Simulation summary

Q: What does r2SCAN, from the optical spectrum give for Ca2Se3TeY2 [I4/mmm]?
A: The plasma frequency of the conduction electrons is 4.45 eV.

Task: estimate the GGA-PBEsol result for In3La2Pd4Si [P-4m2] (remark: doubtful).
Answer: DOS within ~0.2 eV of E_F 0.603 states/eV per atom

Task: estimate the HSE06 result for O hopping between interstitial positions in bulk 2H-moly disulfide (q = 0) (remark: this method missed its lab check).
Answer: hopping barrier within the (0 0 1) plane 1.86 eV

Experiment gives LaRhO3 (Pnma) a band gap of 1.35 eV.
Q: What does vdW-DF2 give for perovskite lanthanum rhodium oxide?
A: The theoretical band gap E_g is 0.6 eV.

Task: estimate the r²SCAN result for B2CaCoRu2 [Cmmm].
Answer: theoretical band gap E_g 0.0 eV

Q: What does r²SCAN give for InRh5Y2Zn2 [P4/mbm]?
A: The 4d orbital population per Y atom (occupied states) is 2.0, the yttrium 4d band centre (filled states only, Fermi level at zero) is -2.60 eV, the 4d orbital population per Rh atom (occupied states) is 8.5, the rhodium 4d band centre (filled states only, Fermi level at zero) is -2.02 eV, the 3d orbital population per Zn atom (occupied states) is 9.9 and the zinc 3d band centre (filled states only, Fermi level at zero) is -7.21 eV.

Task: estimate the r2SCAN+rVV10 result for GeSeY2 [R-3m].
Answer: avg. Bader charge (Y) 1.76 e, avg. Bader charge (Ge) -2.04 e and avg. Bader charge (Se) -1.47 e

Q: What does r2SCAN+U give for Tl2CdCoF6 [P2/m]?
A: The maximum local spin magnetic moment μ_spin within a sphere is 2.63 μ_B.

Task: estimate the r2SCAN+U result for Ba2O6PuSc [Fm-3m].
Answer: 5p orbital population per Ba atom (occupied states) 5.9, barium 5p band centre (filled states only, valence band top at zero) -11.28 eV, 3d orbital population per Sc atom (occupied states) 1.2, scandium 3d band centre (filled states only, valence band top at zero) -2.76 eV, 6d orbital population per Pu atom (occupied states) 1.7 and plutonium 6d band centre (filled states only, valence band top at zero) -3.16 eV

Q: What does r²SCAN give for titanium monoarsenide (TiAs) [P63/mmc]?
A: The maximum phonon energy is 38 meV.

Task: estimate the r2SCAN+rVV10 result for BaTe4Y2 [Cmcm].
Answer: phonon cut-off frequency ν_max 206 1/cm, highest LO phonon frequency at Γ 206 1/cm, ⟨ω_ph⟩ 102 1/cm, Θ_D from the first moment of the phonon DOS 196 K, largest gap in the phonon spectrum 0 1/cm and E_ZPE 19.0 meV per atom

Task: estimate the r2SCAN+rVV10 with HSE06 band edges result for C2/m MgMoO4(110) on P-4m2 AlGaAs2(100) [zincblende (110)].
Answer: valence band offset (MgMoO4 relative to AlGaAs2) -4.26 eV and conduction band offset (MgMoO4 relative to AlGaAs2) -0.896 eV

Q: What does r²SCAN give for C3Cr2Ta4 [P3m1] (remark: doubtful: the average over energy may be far from the value at the Fermi level itself, and can even change the other way)?
A: The DOS within ~0.2 eV of E_F is 0.383 states/eV per atom.

Task: estimate the TASK result for ordered In0.5Ga0.5N [P-3m1] (remark: doubtful).
Answer: orientationally averaged effective hole mass (harmonic average) 0.671 m_0

Q: What does r²SCAN give for La3PdRh8 [R-3m]?
A: The volume per atom is 18 Å3/atom.

Task: estimate the r2SCAN+U result for Ba2Fe2O13Ti4 [C2/m].
Answer: u_rms(Ti) along a at 298 K 0.067 angstrom, RMS atomic displacement (Ti, b axis, 298 K) 0.067 angstrom, u_rms,∥c(Ti, 298 K) 0.063 angstrom, u_rms(O) along a at 298 K 0.082 angstrom, RMS atomic displacement (O, b axis, 298 K) 0.082 angstrom and u_rms,∥c(O, 298 K) 0.080 angstrom

Q: What does r2SCAN+rVV10 give for pyrite-type palladium diselenide?
A: The formation energy per atom is -0.3 eV atom⁻¹.

Q: What does r²SCAN give for Cu2B2SeS3 [C2]?
A: The formation energy per atom is -0.4 eV atom⁻¹.

Task: estimate the HSE06 result for N on S's site in AgBiS2 [R-3m].
Answer: (0/-) acceptor level above the valence band 0.00 eV and (0/-) acceptor level below the conduction band 1.11 eV

Q: What does r²SCAN give for Co3Pt3V2 [Pmmm] (remark: metallic, and in good metals electrons carry most of the heat)?
A: The bulk-to-shear modulus ratio is 1.65, the speed of sound (longitudinal) is 5.15 km s⁻¹, the v_t is 2.98 km s⁻¹, the average speed of sound is 3.31 km s⁻¹, the Debye temperature T_D is 418 K and the minimum lattice thermal conductivity κ_min is 1.1 W/mK.

Q: What does r2SCAN+D3(BJ)-ATM+SOC give for the (11-20) surface of ZrNb3N4 [P-6m2] (7.5 Å film)?
A: The theoretical band gap E_g is 0.0 eV.

Q: What does r²SCAN give for Au2Ca3Rh [Pnma]?
A: The formation energy per atom is -0.7 eV atom⁻¹.

Task: estimate the r²SCAN result for Ag3S8TeY3 [R-3m].
Answer: ΔE_hull 51 meV per atom, cohesive energy 4.33 eV atom⁻¹, mass per unit volume 4.73 g/cc and formation energy with SOC -1.201 eV atom⁻¹

Q: What does r2SCAN+U give for Fe2MgO6Sb [P1]?
A: The net spin moment with SOC is 1.00 μB per formula unit.

Q: What does HSE06 give for iron diantimonide (FeSb2) [I4/mcm] (at the lattice parameters of FeBi2) (remark: doubtful)?
A: The lowest optical phonon frequency at Γ (imaginary shown as negative) is -44.88 1/cm.

Q: What does r2SCAN+rVV10 give for amorphous Hf0.62La0.38O0.78N0.69 (remark: a learned potential made the glass; this method failed its lab check; its conductivities tend to be low)?
A: The harmonic (Allen-Feldman) thermal conductivity at 600 K is 0.834 W/mK.

Task: estimate the PBEsol with the coupling to phonons result for CuLaMg [P-62m].
Answer: γ 12.30 mJ/(mol K²)

Task: estimate the r2SCAN+rVV10 result for Ba3S6TlU [R-3c].
Answer: u_rms,∥c(Tl, 298 K) 0.118 angstrom, rms displacement of Tl perpendicular to c at 298 K 0.165 angstrom, u_rms,∥c(Ba, 298 K) 0.111 angstrom, rms displacement of Ba perpendicular to c at 298 K 0.106 angstrom, u_rms,∥c(U, 298 K) 0.087 angstrom and rms displacement of U perpendicular to c at 298 K 0.081 angstrom

Task: estimate the r2SCAN+rVV10 with HSE06 band edges result for the cubic ZnS (100)/orthorhombic Sr2Ge (001) heterojunction.
Answer: valence band offset (ZnS relative to Sr2Ge) -1.76 eV and conduction band offset (ZnS relative to Sr2Ge) 0.864 eV

Q: What does r2SCAN+rVV10 give for P63/mmc Ti(0001) on P-4m2 InGaSb2(100) [zincblende (110)] (remark: this method failed a lab check: work of separation)?
A: The work of separation is 2.47 J m-2.

Q: What does r2SCAN+rVV10 give for Sc(AsF6)F2 [C2/m]?
A: The mass per unit volume is 2.81 g/cc, the decomposition energy ΔE_d (compound minus competing phases) is -2 meV per atom and the cohesive energy is 4.50 eV atom⁻¹.

Q: What does r²SCAN give for YB3O6 [Ibam]?
A: The EFG tensor eigenvalue V_zz for Y is 9.14 ×10²¹ V/m² and the η_Q(Y) is 0.51.